First-principles data

| compound | symmetry | system | method | remark | result |
|---|---|---|---|---|---|
| MnFe<sub>3</sub>PtNi<sub>3</sub> | Imm2 | substitutional Zn impurity at the Ni site (Zn<sub>Ni</sub>) (site 2 of 3), 16.7% Zn-doped | AM05 | - | density of states N(E) averaged over approximately E<sub>F</sub> ± 0.4 eV 1.024 states/eV per atom; spin polarization near E<sub>F</sub> -9.81 %; net spin magnetisation per cell 24.23 Bohr magnetons; max. atomic spin moment m<sub>s</sub> 2.772 Bohr magnetons |
| La<sub>2</sub>Mg<sub>16</sub>Rh | R3m | - | r2SCAN | - | EFG V<sub>zz</sub> (Rh) 7.64 ×10²¹ V/m²; EFG asymmetry (Rh) 0.00 |
| NbWSi2C4 | P3m1 | (11-20) surface, 6.3 Å film | HSE06 | doubtful: it includes the strain energy of another functional's geometry | surface formation energy 1.9 J m⁻² |
| La<sub>2</sub>ScAlO<sub>6</sub> | P-6m2 | - | SevenNet-0 (machine-learned potential) | without LO-TO splitting | top zone-centre optical mode 681 cm⁻¹ |
| NiSiAsP<sub>2</sub> | Cm | - | r2SCAN | - | resistivity–mean free path product along the worst axis 21.4 ×10⁻¹⁶ Ω m² |
| zinc metaarsenite | P2<sub>1</sub>/c | interstitial As (As<sub>i</sub>) | HSE06 | - | (+1/+3) defect level above the top of the valence band 1.42 eV; (+1/+3) defect level below the bottom of the conduction band 3.43 eV; (−1/+1) defect level above the top of the valence band 2.76 eV; (−1/+1) defect level below the bottom of the conduction band 2.09 eV |
| Ga in place of Si at the interface of Sc3Si5(11-20) on Si(001) | - | 1.12×10¹⁴ per cm² | HSE06 | a lone dopant may differ; an idealized interface; the same calculation in r2SCAN failed its lab check | Schottky barrier height for electrons, φ<sub>Bn</sub> 0.30 eV; Φ<sub>Bp</sub> 0.85 eV |
| ordered MgBr<sub>0.5</sub>Cl<sub>1.5</sub> | R-3m | substitutional Ni impurity at the Mg site (Ni<sub>Mg</sub>), 9e site (0.5, 0, 0) | r²SCAN+rVV10 with HSE06 band edges | - | ZPL (h⁺ capture at q = -1) 4.66 eV; reorganisation energy λ for hole capture by a centre of charge -1 0.89 eV; mean phonon energy of the q → q + 1 hole-capture transition with q = -1 24 meV; lower bound on the Huang–Rhys factor S for hole capture in charge state -1 36.6; classical NMP hole-capture barrier (initial charge state -1) 4.01 eV; luminescence band maximum for radiative capture of a hole by the defect with charge -1 3.77 eV |
| Ba<sub>3</sub>Sc<sub>2</sub>F<sub>12</sub> | P4/mbm | - | r2SCAN | - | total magnetic moment per atom 0.0 μB per atom |
| Li2BaAs2 | I4/mmm | - | r²SCAN shifted to the HSE06 gap | - | calculated energy difference ΔE (absorption onset minus band gap) 0.56 eV; absorption coefficient at 589 nm from direct transitions 26 per μm; maximum theoretical PV efficiency for a 0.5-micrometer-thick absorber (direct absorption only) 12.6 % |
| Pt<sub>5</sub>Sb<sub>2</sub> | Cmcm | - | r2SCAN | - | ratio of absorption cross-section to particle volume for a small sphere suspended in water at wavelengths of 400 to 700 nm 14 μm²/μm³; ratio of absorption cross-section to particle volume for a small sphere suspended in water at wavelengths of 700 to 1350 nm 4.2 μm²/μm³ |
| Ag<sub>5</sub>Cu(010) | Amm2 | 5.6 Å thin film | HSE12 | - | density of states N(E) averaged over approximately E<sub>F</sub> ± 0.2 eV 0.292 states/eV per atom |
| Ni4Rh3B4 | Immm | - | r2SCAN | - | closest Ni–B contact distance 2.00 Å; closest Rh–B contact distance 2.19 Å |
| ZrPdSi | Pnma | at 4 GPa | HISS | - | calculated energy band gap 0.0 eV |
| Ba<sub>3</sub>Al<sub>8</sub>SnTe<sub>16</sub> | C2 | - | r2SCAN | - | modulus of rigidity 14 GPa; modulus of elasticity 33 GPa |
| SrGa2(SeO3)4 | P-1 | - | r2SCAN | - | E(VB) − E(VB−1) 0.02 eV |
| SrAgP | P6<sub>3</sub>/mmc | Ag vacancy (V<sub>Ag</sub>) | HSE06 | - | (−1/0) defect level above the top of the valence band 0.00 eV; (−1/0) defect level below the bottom of the conduction band 0.89 eV |
| wurtsalt ZnZrN2 | P3m1 | - | HSE06 | - | calculated energy band gap 3.2 eV |
| K<sub>2</sub>TiRuO<sub>6</sub> | Fm-3m | - | OFR2 | - | mean atomic volume 12 Å³ per atom |
| Ba<sub>2</sub>Cd<sub>2</sub>As<sub>3</sub> | C2/m | - | r²SCAN+SOC | The undoped crystal's own electrons and holes change the coefficient by 10 μV/K or more up to 10¹⁹ per cm³ at 600 K and up to 10¹⁹ at 900 K, and the second set's often at heavier doping and lower temperature too. Those values, of which some even have their sign reversed, hang on the gap, and on giving electrons and holes the same relaxation time. r2SCAN usually makes a gap too narrow. HSE06 gives these bands a gap of 0.65 eV | relaxation-time-normalized conductivity at 300 K (undoped, third-highest principal value) 0.00040 ×10¹⁸ per Ω m s; relaxation-time-normalized conductivity at 600 K (undoped, third-highest principal value) 0.027 ×10¹⁸ per Ω m s; relaxation-time-normalized conductivity at 900 K (undoped, third-highest principal value) 0.13 ×10¹⁸ per Ω m s |
| amorphous tantalum-oxygen (28.6 at.% Ta and 71.4 at.% O) | - | O vacancy (V<sub>O</sub>), average over sites | HSE06 | this method missed its lab check; a learned potential made the glass | vertical CTL (+1 → +2) vs. VBM 3.25 eV; energy separation from the vertical +1 → +2 level up to the conduction band edge 1.65 eV; vertical CTL (0 → +1) vs. VBM 2.79 eV; energy separation from the vertical 0 → +1 level up to the conduction band edge 2.11 eV; vertical CTL (-1 → 0) vs. VBM 3.49 eV; energy separation from the vertical -1 → 0 level up to the conduction band edge 1.42 eV |
| cubic yttrium oxide | - | substitutional Sn impurity at the Y site (Sn<sub>Y</sub>), Wyck. 8a, frac. coords. 0 0 0 | r²SCAN with HSE06 band edges | - | number of unpaired electrons per defect of charge +1 0.00; number of unpaired electrons per defect of charge -1 0.00; number of unpaired electrons per defect of charge -2 1; number of unpaired electrons per defect of charge -3 0.00 |
| AgCoInF6 | P-31c | - | HSE06 | - | calculated energy band gap 3.4 eV |
| SrPbGeSe<sub>4</sub> | Ama2 | applied [100]–[010] shear of +3.6% | LDA | - | energy relative to the unstrained structure 1.693 meV per atom; stress in shear 0.567 GPa |